Simulation summary

At the r2SCAN + spin-orbit coupling level, n-type carriers in hexagonal BaCa2In6O12 (P-6, No. 174) shows a thermoelectric power at 900 K and a carrier density of 1e+18 cm⁻³ of -473 μV/K, a thermoelectric power at 900 K and a carrier density of 1e+19 cm⁻³ of -278 μV/K and a thermoelectric power at 900 K and a carrier density of 1e+20 cm⁻³ of -111 μV/K.
At the r²SCAN level, Ca2CuRhO6 (P21/c) shows a worst-axis ρ0λ of 65.8 ×10⁻¹⁶ Ω m² and a degree of transport spin polarisation of -100 %.
According to r²SCAN, Nb5B2P (I4/mcm) has a partial DOS of Nb 4d states at EF per eV and Nb atom of 0.30, a partial DOS of B 2p states at EF per eV and B atom of 0.043 and a partial DOS of P 3p states at EF per eV and P atom of 0.021.
According to r2SCAN+D3(BJ), CaCu4In (F-43m) (-0.75% uniaxial strain along [001]) has a density of electronic states g(E) within roughly 0.2 eV on either side of the Fermi level of 0.442 states/eV per atom.
According to r²SCAN, trigonal CoNi2Sn3 (P-3m1, No. 164) (lattice parameters set to CoNi2Al3 values) has a nearest-neighbor distance averaged over all atoms of 2.467 Å and a mean bond length between the Sn site and its 8 nearest neighbours of 2.470 Å.
At the r2SCAN, for the best-conducting or the mean polarisation level, monoclinic CuTa2Te4 (Pm, No. 6) (remark: above a zero of ε1 at 1.64 eV that is too damped to count) shows an energy ħω_pl of the lowest plasma resonance (highest-conductivity or mean polarisation) of 18.44 eV.
According to HSE, the V_O defect in orthorhombic CaGa2O4 (Pna21, No. 33) (site at 0.09 0.13 0.52, multiplicity 4, Wyckoff letter a) (remark: further charges may be stable) has a trap level Et − Ev (+2/0) of 3.05 eV and a trap depth Ec − Et (+2/0) of 1.82 eV.
At the HSE level, tetragonal BaAl2Te4 (P4/nbm, No. 125) shows a computed E_gap of 2.26 eV.
At the r²SCAN level, tetragonal V7Co (I4/mmm, No. 139) (remark: metallic, and in good metals electrons carry most of the heat) shows a longitudinal elastic wave velocity (vl) of 6.04 km s⁻¹, a S-wave velocity VS of 3.01 km s⁻¹, an average sound velocity of 3.38 km s⁻¹, a θ_Debye of 430 K and a κL,min of 1.2 W/(m·K).
According to r²SCAN, monoclinic TmNbO4 (C2/c, No. 15) (at a temperature of 600 K) has a lattice thermal conductivity κL in the a direction of 3.0 W/(m·K), a lattice contribution to the b-axis thermal conductivity of 2.4 W/(m·K) and a c-axis phonon thermal conductivity kph of 3.0 W/(m·K).
According to r2SCAN+rVV10, RbTl(SeH)2 (I4/m) has a mean atomic volume of 23.2 Å^3/atom.
At the GGA-PBEsol level, orthorhombic RbNa2Bi (Pmmn, No. 59) shows a mass per unit volume of 3.765 g/cc, a nearest-neighbor distance averaged over all atoms of 3.385 Å, a cell length a of 5.462 Å, a unit-cell edge length b of 7.226 Å, a unit-cell parameter c of 7.608 Å and a minimum Bi–neighbor distance d_min of 3.224 Å.
According to r2SCAN+rVV10, trigonal Mn2RhTe6 (P-31m, No. 162) has a net magnetisation M of the isolated layer of 5.65 μB per formula unit, a monolayer thickness excluding van der Waals radii of 3.11 Å, a layer strain upon isolation from the bulk of -4.8 %, a layer-to-layer distance in the crystal of 5.70 Å and a d_min (interlayer, atom to atom) of 3.63 Å.
According to r²SCAN, tetragonal Cu2HgSnS4 (I-42m, No. 121) has a mass-specific heat capacity at 300 K of 0.325 kJ/(kg K).
According to r²SCAN, tetragonal Sc2MgMn (P4/mmm, No. 123) has a μ_0M_s of 0.38 T and a P(EF) of -34 %.
According to r2SCAN+rVV10, tetragonal ZrS(001) deposited on TaN(10-10) (P-62m) has an interfacial work of separation of 2.26 J/m^2, a minimum distance across the interface d_min of 2.05 Å and a ΔΦ (ZrS relative to TaN) of -1.34 eV.
According to r²SCAN, LuVO3 perovskite has a shear modulus of elasticity of 95 GPa and an E of 246 GPa.
According to GGA-PBEsol, rhombohedral ZrTeH2 (R3m, No. 160) has a softest optical mode frequency at q = 0 (negative if unstable) of 159.9 cm⁻¹.
According to HSE, orthorhombic Cs2AuVS4 (Fddd, No. 70) has a computed Eg^dir of 2.09 eV, a computed E_gap with SO coupling of 1.94 eV and a computed spin-orbit-corrected direct band-gap energy of 2.07 eV.
According to HSEsol, Sc6Ga2O (Fm-3m) (remark: doubtful: the average over energy may be far from the value at the Fermi level itself, and can even change the other way) has a density of electronic states g(E) within roughly 0.2 eV on either side of the Fermi level of 0.747 states/eV per atom.
At the HSE level, the Ga_i defect in monoclinic ordered In0.25Ga0.75N (Cm, No. 8) (remark: further charges may be stable) shows a trap level Et − Ev (+3/+2) of 2.02 eV, a trap depth Ec − Et (+3/+2) of 0.16 eV, a trap level Et − Ev (+2/+1) of 2.11 eV, a trap depth Ec − Et (+2/+1) of 0.07 eV, a trap level Et − Ev (+1/0) of 2.16 eV and a trap depth Ec − Et (+1/0) of 0.02 eV.
According to r2SCAN+rVV10, C18H11O7PRe2 (P-1) has a Vzz(P) of -7.60 ×10²¹ V/m² and an asymmetry parameter of the electric field gradient at P of 0.34.
At the r²SCAN level, Ba3Ge6O9N4 (P3) (at 600 K) shows a cubic-to-harmonic force ratio in percent at classical thermal displacements of 21, a percentage share of four-phonon interactions in the scattering of heat-conducting phonons of 21 and a coherence contribution to lattice thermal conductivity in percent of 48.
According to r²SCAN, tetragonal Mn3CuPo4 (I-42m, No. 121) has a shear modulus of elasticity of 7 GPa and an E of 21 GPa.
According to r2SCAN+rVV10, cubic Al(100) deposited on orthorhombic NiGe(001) has an interfacial work of separation of 2.21 J/m^2, a minimum distance across the interface d_min of 2.47 Å and a ΔΦ (Al relative to NiGe) of -0.205 eV.
At the r²SCAN level, the 121Sb Mössbauer effect in tetragonal Zr4TiSiSb2 (I4/mcm, No. 140) shows a Sb IS vs. InSb of 2.34 mm/s, a Sb quadrupole coupling constant of -4.17 mm/s, a Vzz(Sb) of 9.52 ×10²¹ V/m² and an asymmetry parameter of the electric field gradient at Sb of 0.94.
At the r2SCAN+rVV10 level, rhombohedral KPuTeSe (R3m, No. 160) shows a formation energy per atom of -1.64 eV per atom.
At the r2SCAN+rVV10 level, rhombohedral K3Ce3HfS8 (R-3m, No. 166) shows a Vzz(K) of -1.71 ×10²¹ V/m², an asymmetry parameter of the electric field gradient at K of 0.08, a magnitude of e²qQ/h at the K site of 2.49 MHz, a highest pure quadrupole resonance frequency of potassium of 1.25 MHz, a Vzz(Hf) of 2.46 ×10²¹ V/m² and an asymmetry parameter of the electric field gradient at Hf of 0.00.
According to r²SCAN, rhombohedral La4YMg2 (R-3m, No. 166) has a mean atomic volume of 33.5 Å^3/atom.
According to r2SCAN+U, rhombohedral BiFeIn2O6 (R3, No. 146) (at a temperature of 300 K) has a frequency at 50% cumulative lattice thermal conductivity for 100 nm grains of 56 cm⁻¹ and a frequency at 90% cumulative lattice thermal conductivity for 100 nm grains of 201 cm⁻¹.
According to r2SCAN with HSE06 band edges, the N_O defect in trigonal ordered Ge0.25Si0.75O2 (P3221, No. 154) (6c site (0.06, 0.85, 0.56), most favorable growth conditions for this defect) (remark: further charges may be stable) has a formation energy for EF in the middle of the band gap of 3.12 eV.
At the r2SCAN+rVV10 level, tetragonal ZnCN2(110) deposited on orthorhombic YCuS2(100) shows an interfacial work of separation of 0.90 J/m^2, a minimum distance across the interface d_min of 2.31 Å and an interface dipole of 0.19 eV.